Calculated properties

When Nb$_{2}$(PO$_{4}$)$_{3}$ (space group C2/c) is calculated with r²SCAN, the bare Drude plasma energy is 0.55 eV, the lowest bare plasma energy over all polarisations is 0.17 eV, the lowest plasmon excitation energy is 0.80 eV, the above-plasmon transparency window width is 0.00 eV, the opaque-surface solar absorptance α$_{sol}$ is 89 % and the fraction of daylight transmitted by a 10-nm-thick film is 98 %.
We ran r²SCAN on ThOs2 (space group Fd-3m) and found that its bare Drude plasma energy is 2.82 eV, its Q$_{LSP}$ (−ε′/ε″) at 633 nm is 0.31, its opaque-surface solar absorptance α$_{sol}$ is 34 %, its fraction of daylight transmitted by a 10-nm-thick film is 22 % and its ⟨ε$_{2}$^inter⟩ (800–2500 nm) is 79.
We ran r²SCAN on Ba$_{3}$Au$_{4}$ (space group Cmcm) and found that its bare Drude plasma energy is 2.85 eV, its lowest bare plasma energy over all polarisations is 2.78 eV, its lowest plasmon excitation energy is 7.80 eV, its Q$_{LSP}$ (−ε′/ε″) at 633 nm is 0.31, its opaque-surface solar absorptance α$_{sol}$ is 48 % and its fraction of daylight transmitted by a 10-nm-thick film is 40 %.
When Y$_{2}$Rh$_{3}$PdGa$_{4}$ (space group P-4m2) is calculated with r²SCAN, the bare Drude plasma energy is 4.46 eV, the lowest bare plasma energy over all polarisations is 3.51 eV, the lowest plasmon excitation energy is 13.69 eV, the Q$_{LSP}$ (−ε′/ε″) at 633 nm is 0.33, the opaque-surface solar absorptance α$_{sol}$ is 36 % and the fraction of daylight transmitted by a 10-nm-thick film is 30 %.
We ran r²SCAN on MnNi$_{3}$Zn$_{4}$ (space group Immm) and found that its bare Drude plasma energy is 4.78 eV, its lowest bare plasma energy over all polarisations is 3.62 eV, its lowest plasmon excitation energy is 13.37 eV, its Q$_{LSP}$ (−ε′/ε″) at 633 nm is 0.52, its opaque-surface solar absorptance α$_{sol}$ is 36 % and its fraction of daylight transmitted by a 10-nm-thick film is 27 %.
We ran r²SCAN on holmium hexaboride (space group Pm-3m) and found that its bare Drude plasma energy is 5.97 eV, its lowest plasmon excitation energy is 1.95 eV, its above-plasmon transparency window width is 0.26 eV, its opaque-surface solar absorptance α$_{sol}$ is 40 %, its fraction of daylight transmitted by a 10-nm-thick film is 82 % and its ⟨ε$_{2}$^inter⟩ (800–2500 nm) is 1.6.
When CaScCo$_{4}$ (space group F-43m) is calculated with r²SCAN, the bare Drude plasma energy is 3.89 eV, the lowest plasmon excitation energy is 8.90 eV, the Q$_{LSP}$ (−ε′/ε″) at 633 nm is 0.33, the opaque-surface solar absorptance α$_{sol}$ is 37 %, the fraction of daylight transmitted by a 10-nm-thick film is 22 % and the ⟨ε$_{2}$^inter⟩ (800–2500 nm) is 44.
When Zr$_{3}$Al$_{2}$ (space group P4/mbm) is calculated with r²SCAN, the bare Drude plasma energy is 4.26 eV, the lowest bare plasma energy over all polarisations is 2.89 eV, the lowest plasmon excitation energy is 16.02 eV, the opaque-surface solar absorptance α$_{sol}$ is 47 %, the fraction of daylight transmitted by a 10-nm-thick film is 34 % and the hyperbolic spectral bandwidth Δ(ħω) is 0.00 eV.
We ran r²SCAN on ScPt$_{2}$Au (space group I-4m2) and found that its bare Drude plasma energy is 3.93 eV, its lowest bare plasma energy over all polarisations is 3.17 eV, its lowest plasmon excitation energy is 10.74 eV, its opaque-surface solar absorptance α$_{sol}$ is 47 %, its fraction of daylight transmitted by a 10-nm-thick film is 17 % and its hyperbolic spectral bandwidth Δ(ħω) is 0.00 eV.
We ran r²SCAN on ordered Nb$_{3}$In$_{0.25}$Al$_{0.75}$ (space group Pmmm) and found that its bare Drude plasma energy is 3.17 eV, its lowest plasmon excitation energy is 18.91 eV, its Q$_{LSP}$ (−ε′/ε″) at 633 nm is 0.07, its opaque-surface solar absorptance α$_{sol}$ is 37 %, its fraction of daylight transmitted by a 10-nm-thick film is 19 % and its hyperbolic spectral bandwidth Δ(ħω) is 0.00 eV.
We ran r²SCAN on Cu$_{2}$PdGe (space group I-4m2) and found that its bare Drude plasma energy is 6.81 eV, its lowest bare plasma energy over all polarisations is 6.66 eV, its lowest plasmon excitation energy is 16.48 eV, its Q$_{LSP}$ (−ε′/ε″) at 633 nm is 0.45, its opaque-surface solar absorptance α$_{sol}$ is 33 % and its fraction of daylight transmitted by a 10-nm-thick film is 31 %.
When PdAu$_{5}$Zn$_{6}$ (space group Cmmm) is calculated with r²SCAN, the bare Drude plasma energy is 8.71 eV, the lowest bare plasma energy over all polarisations is 8.49 eV, the Q$_{LSP}$ (−ε′/ε″) at 633 nm is 3.4, the opaque-surface solar absorptance α$_{sol}$ is 18 %, the fraction of daylight transmitted by a 10-nm-thick film is 46 % and the hyperbolic spectral bandwidth Δ(ħω) is 0.00 eV.